Calculated properties

DFT (PBEsol) run on trigonal Ag2SnF6 (P-31m) finished: unit cell volume = 137.3 Å³, number of atoms in the cell = 9, volume per atom = 15.26 Å³
HSE06 hybrid DFT run on trigonal W2Ru7Ir (P3m1) finished: conventional cell volume = 138.2 Å³, number of formula units Z = 1
SevenNet-l3i5 (machine-learned potential) run on tetragonal Nb2Rh3Zn (P4/mmm) finished: unit cell volume (6 atoms) = 93.01 Å³, volume per atom = 15.50 Å³
DFT (PBE) run on NaLiSr2H6 (Fm-3m) finished: cell volume = 495.1 Å³, number of formula units Z = 4
HSE06 hybrid DFT run on rhombohedral perovskite LaGaO3 finished: unit cell volume (hexagonal axes) = 352.5 Å³, number of atoms in the cell = 30
optB88-vdW run on Ta4W (R-3m) finished: cell volume V (hexagonal axes, 15 atoms) = 265.4 Å³, volume per atom = 17.69 Å³
r2SCAN meta-GGA run on orthorhombic Mn3BN (Cmcm) finished: cell volume (20 atoms) = 195.8 Å³, volume per atom = 9.790 Å³
HSE06+D3(BJ) run on Sn4TiS4Se6 (P3m1) finished: unit cell volume (15 atoms) = 341.1 Å³
r2SCAN+rVV10 run on tetragonal BaIn2Te4 (P4/nbm) finished: unit cell volume (14 atoms) = 524.3 Å³, volume per atom = 37.45 Å³
r2SCAN meta-GGA run on monoclinic Al3InNP3 (Cm) finished: unit-cell volume = 301.8 Å³, number of atoms in the cell = 16
r2SCAN+rVV10 run on trigonal KCaPO4 (P3m1) finished: unit-cell volume (Z = 2) = 191.8 Å³
rev-vdW-DF2 run on half-Heusler TiNiSn (F-43m) finished: unit cell volume (Z = 4) = 211.3 Å³
r2SCAN meta-GGA run on hexagonal Zr3RhCu2Al3 (P-62m) finished: cell volume V = 151.0 Å³, number of atoms in the cell = 9, volume per atom = 16.78 Å³
PET-MAD-S 1.6 (machine-learned potential) run on cubic Li2AgIn (F-43m) finished: unit cell volume (Z = 4) = 280.6 Å³, volume per atom = 17.54 Å³
PET-OMAD-S (machine-learned potential) run on orthorhombic InGaAlAs3 (Imm2) finished: volume of the conventional unit cell (12 atoms) = 294.4 Å³
SCAN run on NiSn (P63/mmc) finished: conventional cell volume = 67.15 Å³, number of formula units Z = 2
SevenNet-0 (machine-learned potential) run on ordered Hf0.5Zr0.5O2 (P2_1/m) finished: unit cell volume (12 atoms) = 138.0 Å³, volume per atom = 11.50 Å³
DFT (PBE) run on hexagonal MoSi2 finished: unit cell volume (9 atoms) = 121.9 Å³
r2SCAN+rVV10 run on Ti6Sn5 (P63/mmc) finished: unit cell volume = 419.5 Å³, number of atoms in the cell = 22
r2SCAN meta-GGA run on MgAl2O4 (R32) finished: unit cell volume (hexagonal axes) = 329.3 Å³, number of atoms in the cell = 21
r2SCAN+U run on CoPO4 (I-4) finished: conventional cell volume = 183.6 Å³, number of atoms in the cell = 12
MACE-MPA-0 (machine-learned potential) run on Pb2AlNbO6 (P4/mmm) finished: unit cell volume (10 atoms) = 128.1 Å³
r2SCAN+rVV10 run on monoclinic C2H2F5N3S (P2_1/c) finished: unit cell volume = 567.3 Å³, number of formula units Z = 4
r2SCAN+U run on orthorhombic CuMg2F6 (Cmce) finished: conventional cell volume = 382.3 Å³, number of atoms in the cell = 36
HSE06 hybrid DFT run on tetragonal Ba2RhAgN (P4/mmm) finished: unit-cell volume (Z = 1) = 126.8 Å³
DFT (PBEsol) run on trigonal MgSn2ZnO4 (P3m1) finished: unit cell volume = 120.5 Å³, number of formula units Z = 1
revTPSS run on BaYCu2Ge2 (P-3m1) finished: conventional cell volume = 130.2 Å³, number of formula units Z = 1
DFT (PBEsol) run on orthorhombic Al4GaN4As (Imm2) finished: conventional cell volume = 250.4 Å³, number of formula units Z = 2
rVV10 run on rhombohedral TeSe2 (R-3m) finished: cell volume (hexagonal axes) = 260.7 Å³, number of atoms in the cell = 9, volume per atom = 28.97 Å³
PET-OMat-S (machine-learned potential) run on SrMgAgSn2 (I-4m2) finished: cell volume = 271.1 Å³, number of atoms in the cell = 10, volume per atom = 27.11 Å³
r2SCAN meta-GGA run on L21 Ni2MnSb finished: volume of the unit cell (16 atoms) = 219.2 Å³
DFT (PBEsol) run on FeCoAl (I4mm) finished: unit cell volume = 68.35 Å³, number of atoms in the cell = 6